Computed values

## Mg2SnSiN4 (I-42m)
r2SCAN-L results
unit cell volume: 192.8 Å³
number of atoms in the cell: 16

## palladium pyrophosphate (No. 12)
DFT (r2SCAN) results
unit-cell volume (22 atoms): 330.4 Å³